Calculated properties

At the r2SCAN meta-GGA level, EuO$_{4}$V [I4$_{1}$/amd] shows a minimum V–O interatomic distance of 1.71 Å and a minimum Eu–O interatomic distance of 2.36 Å. According to r2SCAN meta-GGA, CaLa$_{5}$Zn$_{4}$ [P4/mmm] has a minimum La–Zn interatomic distance of 3.18 Å and a d$_{NN}$(Ca–Ca) of 3.79 Å.